Computed values

When Ac3Al2CrO9 [P-3m1] is calculated with r²SCAN+U, the m*_DOS (electrons) is 2.4 m₀, the N_c at 300 K is 9.4e+19 per cm³, the E(next same-spin CB) − E(lowest CB) is 0.20 eV, the hole effective mass m_h* is 3.9 m₀, the density of states effective mass of holes is 4.7 m₀ and the hole effective density of states (Nv) at 300 K is 2.6e+20 per cm³.